When Sc8As3P3S (R-3m, #166) is calculated with r²SCAN, the energy above hull is 50 meV/atom, the cohesive energy is 5.19 eV/atom, the states at Fermi level is 0.34 per eV per atom, the unenhanced Sommerfeld coefficient is 12.0 mJ/(mol K²) and the density is 3.88 g/cm³.
We ran r2SCAN+rVV10 on Ac4AlTe3 (Pm-3m) and found that its energy above hull is 20 meV/atom, its cohesive energy is 4.75 eV/atom, its states at Fermi level is 0.28 per eV per atom, its unenhanced Sommerfeld coefficient is 5.28 mJ/(mol K²), its density is 7.33 g/cm³ and its formation energy with spin-orbit coupling is -1.414 eV/atom.
We ran PBEsol+DMFT on Co2Pt (P-3m1, #164) (+2% biaxial strain in the (0001) plane, other dimensions held) and found that its electronic heat capacity coefficient γ is 59.34 mJ/(mol K²).
We ran r²SCAN on SrMg6Ga4 (P-6m2, #187) and found that its energy above hull is 21 meV/atom, its cohesive energy is 2.37 eV/atom, its states at Fermi level is 0.29 per eV per atom, its unenhanced Sommerfeld coefficient is 7.6 mJ/(mol K²) and its density is 3.56 g/cm³.
We ran r²SCAN on TmMn6Sn6 (P6/mmm, #191) and found that its energy above hull is 0.0 meV/atom, its states at Fermi level is 0.51 per eV per atom, its unenhanced Sommerfeld coefficient is 15.7 mJ/(mol K²), its density is 8.09 g/cm³, its net moment without 4f moments is 0.00 μB per formula unit and its formation energy with spin-orbit coupling is -0.178 eV/atom.
We ran r²SCAN on ZrTiBi (I4/mmm, #139) and found that its energy above hull is 9 meV/atom, its cohesive energy is 4.58 eV/atom, its states at Fermi level is 0.47 per eV per atom, its unenhanced Sommerfeld coefficient is 3.30 mJ/(mol K²), its density is 8.76 g/cm³ and its formation energy with spin-orbit coupling is -0.328 eV/atom.
We ran r²SCAN on PdAg2Au3 (Fddd, #70) and found that its energy above hull is 15 meV/atom, its cohesive energy is 3.44 eV/atom, its states at Fermi level is 0.26 per eV per atom, its unenhanced Sommerfeld coefficient is 3.66 mJ/(mol K²), its density is 14.91 g/cm³ and its formation energy with spin-orbit coupling is -0.094 eV/atom.
When LiEuAs (Pnma) is calculated with r²SCAN, the energy above hull is 0.0 meV/atom, the cohesive energy is 3.42 eV/atom, the states at Fermi level is 0.13 per eV per atom, the unenhanced Sommerfeld coefficient is 0.96 mJ/(mol K²) and the density is 5.91 g/cm³.
We ran r2SCAN+rVV10 on La8Bi3SbTe4 (R-3m, #166) and found that its energy above hull is 3 meV/atom, its cohesive energy is 5.02 eV/atom, its states at Fermi level is 0.46 per eV per atom, its unenhanced Sommerfeld coefficient is 17.4 mJ/(mol K²), its density is 7.05 g/cm³ and its formation energy with spin-orbit coupling is -1.618 eV/atom.
We ran r2SCAN+U on Ba4Y2Cu5PdO14 (Pmmm, #47) and found that its energy above hull is 24 meV/atom, its states at Fermi level is 0.28 per eV per atom, its unenhanced Sommerfeld coefficient is 17.4 mJ/(mol K²) and its density is 6.49 g/cm³.
We ran r²SCAN on Mg3Pd4 (R-3) and found that its energy above hull is 8 meV/atom, its cohesive energy is 3.74 eV/atom, its states at Fermi level is 0.38 per eV per atom, its unenhanced Sommerfeld coefficient is 6.16 mJ/(mol K²) and its density is 7.64 g/cm³.
We ran r²SCAN on V2MoRh9 (R3m, #160) and found that its energy above hull is 6 meV/atom, its cohesive energy is 5.69 eV/atom, its states at Fermi level is 0.60 per eV per atom, its unenhanced Sommerfeld coefficient is 17.0 mJ/(mol K²) and its density is 11.4 g/cm³.
We ran r2SCAN+rVV10 on BaIn2Se2S2 (Cccm) and found that its vibrational entropy (50 K) is 44.8 J/(mol K), its vibrational entropy (100 K) is 109.2 J/(mol K), its vibrational entropy (200 K) is 205.8 J/(mol K), its vibrational entropy (298 K) is 269.5 J/(mol K), its vibrational entropy (600 K) is 387.8 J/(mol K) and its vibrational entropy (1000 K) is 476.7 J/(mol K).
We ran r2SCAN+rVV10 on AgBi2Se3Cl (P21/m, #11) and found that its vibrational entropy (50 K) is 61.6 J/(mol K), its vibrational entropy (100 K) is 144.2 J/(mol K), its vibrational entropy (200 K) is 252.0 J/(mol K), its vibrational entropy (298 K) is 319.2 J/(mol K), its vibrational entropy (600 K) is 439.6 J/(mol K) and its vibrational entropy (1000 K) is 528.5 J/(mol K).
When Sc2Fe3Si5 (Ibam, #72) is calculated with r²SCAN, the energy above hull is 17 meV/atom, the cohesive energy is 5.07 eV/atom, the states at Fermi level is 0.27 per eV per atom, the unenhanced Sommerfeld coefficient is 6.4 mJ/(mol K²) and the density is 4.81 g/cm³. In the lab, Sc2Fe3Si5 (P4/mnc) shows a density of 4.82 g/cm³.
When OsPdAs (F-43m) is calculated with PBEsol+DMFT, the electronic heat capacity coefficient γ is 3.036 mJ/(mol K²).
When Sr2ZnO3 (Pnma, #62) is calculated with r²SCAN, the vibrational entropy (50 K) is 10.2 J/(mol K), the vibrational entropy (100 K) is 40.2 J/(mol K), the vibrational entropy (200 K) is 102.0 J/(mol K), the vibrational entropy (298 K) is 150.0 J/(mol K), the vibrational entropy (600 K) is 246.6 J/(mol K) and the vibrational entropy (1000 K) is 321.0 J/(mol K).
When Ge2P2S6 (Pc) is calculated with r2SCAN+rVV10, the isochoric heat capacity (50 K) is 62 J/(mol K), the isochoric heat capacity (100 K) is 125 J/(mol K), the isochoric heat capacity (200 K) is 187 J/(mol K), the isochoric heat capacity (298 K) is 214 J/(mol K), the isochoric heat capacity (600 K) is 239 J/(mol K) and the isochoric heat capacity (1000 K) is 246 J/(mol K).
When Ca4Te3 (R-3m, #166) is calculated with r2SCAN+rVV10, the energy above hull is 70 meV/atom, the cohesive energy is 3.92 eV/atom, the states at Fermi level is 0.14 per eV per atom, the unenhanced Sommerfeld coefficient is 2.31 mJ/(mol K²), the density is 3.73 g/cm³ and the formation energy with spin-orbit coupling is -1.574 eV/atom.
We ran r²SCAN on Sc2Ni9Cu (P4/mmm, #123) and found that its energy above hull is 67 meV/atom, its cohesive energy is 4.69 eV/atom, its states at Fermi level is 0.84 per eV per atom, its unenhanced Sommerfeld coefficient is 23.8 mJ/(mol K²) and its density is 7.97 g/cm³.
We ran r2SCAN+rVV10 on BaAu2SnS4 (C2221, #20) and found that its isochoric heat capacity (50 K) is 80.0 J/(mol K), its isochoric heat capacity (100 K) is 126.4 J/(mol K), its isochoric heat capacity (200 K) is 170.4 J/(mol K), its isochoric heat capacity (298 K) is 184.8 J/(mol K), its isochoric heat capacity (600 K) is 195.2 J/(mol K) and its isochoric heat capacity (1000 K) is 198.4 J/(mol K).
When ScCo2Pb (Fm-3m) is calculated with PBEsol+DMFT, the electronic heat capacity coefficient γ is 47.80 mJ/(mol K²).
We ran r²SCAN on pyrochlore gadolinium zirconate (Gd2Zr2O7) and found that its isochoric heat capacity (50 K) is 46 J/(mol K), its isochoric heat capacity (100 K) is 103 J/(mol K), its isochoric heat capacity (200 K) is 180 J/(mol K), its isochoric heat capacity (298 K) is 220 J/(mol K), its isochoric heat capacity (600 K) is 257 J/(mol K) and its isochoric heat capacity (1000 K) is 268 J/(mol K).
When LiZnGe3 (Pmc21, #26) (temperature: 800, phases: both) is calculated with r²SCAN, the change of enthalpy from crystal to melt at 800 K, by ab initio dynamics is 53.0 kJ/mol, the change of volume from crystal to melt at 800 K, by ab initio dynamics is 2.1 %, the density of the melt at 800 K, by ab initio dynamics is 4.73 g/cm³, the density of states at the Fermi level of the melt at 800 K, by ab initio dynamics is 0.28 per eV and atom and the volume of the crystal at 800 K, by ab initio dynamics is 19.97 Å³ per atom.